With HSE06, we obtain for La2PdSi3 in Pmm2 (+2% biaxial strain in the (001) plane) an average volume per atom of 22.4 Å³/atom. With r2SCAN, we obtain for RuNi2V in P4/mmm a R at λ = 450 nm of 67 %, a R at λ = 550 nm of 69 %, a R at λ = 633 nm of 69 % and a R at λ = 650 nm of 69 %. With r2SCAN, we obtain for the SnEu (001) surface in Cmcm (top layer SnEu, then SnEu) a Δz of surface Eu (positive away from the slab center) of 0.18 angstrom and a Δz of surface Sn (positive away from the slab center) of 0.16 angstrom. With r²SCAN+rVV10, we obtain for Mn2YP2 in I4/mmm (remark: the magnetic order is undecided) a largest local moment of 2.77 Bohr magnetons, a net magnetization of 0.00 T, an unsigned degree of spin polarisation at EF of 0.00 % and an energy of the lowest non-ferromagnetic order relative to the ferromagnetic state of -3 meV per magnetic atom. With r²SCAN+rVV10, we obtain for CdBiTlSe3 in P21/m a dNN(Cd–Se) of 2.64 angstrom, a dNN(Bi–Se) of 2.77 angstrom and a dNN(Tl–Se) of 3.20 angstrom. Calculations on SnCoSc in Pnma with r2SCAN yield a density of states at the Fermi level with spin-orbit coupling of 0.32 per eV per atom. Calculations on Zr5Te4 in I4/m with r2SCAN yield a ΔSC of 0.061 meV, a London length λL of 94 nm, a ξ of 730 nm, a Sommerfeld constant γ including the electron-phonon factor (1 + λ) of 20 mJ/(K² mol of formula units), a total density of states at EF (spin up + spin down) of 0.67 per eV per atom and a free-carrier plasma frequency of 2.5 eV. Calculations on SnAuCu in I4/mmm with r2SCAN yield an ωp of 7.14 eV, an RMS Fermi velocity of 11.1 ×10⁵ m/s, a λ × ρ0 of 11.2 ×10⁻¹⁶ Ω m², a minimum unscreened plasma frequency of 5.39 eV, a maximum plasma frequency of 7.87 eV and a figure of merit ρλ along the optimal transport axis of 9.50 ×10⁻¹⁶ Ω m². Calculations on Mo2FeBaO8 in C2/m with r²SCAN+U yield an effective density of states in the valence band at 300 K of 9e+20 cm⁻³, an energy separation to the next valence band of the same spin of 2.37 eV and an absolute energy difference between the majority- and minority-spin VBMs of 1.51 eV. Calculations on ZrSe in P4/nmm (using the ZrS cell parameters) with PET-OMat-S (machine-learned potential) yield a lowest zone-center optical phonon frequency (negative if imaginary) of 70.49 1/cm. Calculations on PtNb2 in I4/mcm (under an applied pressure of 6 GPa) with PET-MAD-S 1.6 (machine-learned potential) yield a lowest zone-center optical phonon frequency (negative if imaginary) of 90.41 1/cm. Calculations on P2TeSe6 in R3 with r²SCAN + spin-orbit coupling (remark: The undoped crystal's own electrons and holes change the coefficient by 10 μV/K or more up to 10¹⁸ per cm³ at 900 K, and the second set's often at heavier doping and lower temperature too. Those values hang on the gap, and on giving electrons and holes the same relaxation time. r2SCAN usually makes a gap too narrow. HSE06 gives these bands a gap of 1.58 eV) yield a Seebeck coefficient S (undoped, DOS scattering, 900 K) of 179 μV K⁻¹. With r²SCAN+rVV10, we obtain for face-centered cubic Pt(110) deposited on tetragonal SnF4(001), coincidence cell 2 a smallest cross-interface atomic separation of 2.38 angstrom and an interface dipole potential step ΔV of -1.61 eV. Calculations on Cu2ZnSnS4 (copper zinc tin sulphide) in I-4 with r2SCAN yield a direction-averaged coefficient of linear thermal expansion (CLTE) at 300 K of 9.8 10⁻⁶/K, an average linear CTE (300–1000 K) of 10.7 10⁻⁶/K, a coefficient of thermal expansion at 300 K in the full quasiharmonic approximation of 10.3 10⁻⁶/K, a mean Gruneisen coefficient γ(300 K) of 1.17, a rate of pressure rise with temperature at constant volume at 300 K of 2.2 MPa/K and a ZPE-induced relative change in equilibrium volume of 0.59 % of volume. Calculations on KCaBr3 (potassium calcium bromide) in Cmcm with HSE06 yield a lattice parameter a of 4.288 angstrom, a lattice constant b of 14.34 angstrom, a lattice parameter c of 10.79 angstrom, a ρ of 3.192 g/cc, an average distance from each atom to its closest neighbor of 2.983 angstrom and an avg. distance from Br to its 2 NNs of 2.915 angstrom. With r²SCAN+rVV10, we obtain for BiSr2GeSe5 in Cmc21 a Bader volume averaged over Sr sites of 19.8 Å³, a Bader volume averaged over Bi sites of 24.4 Å³, a Bader volume averaged over Ge sites of 17.1 Å³ and a Bader volume averaged over Se sites of 33.7 Å³.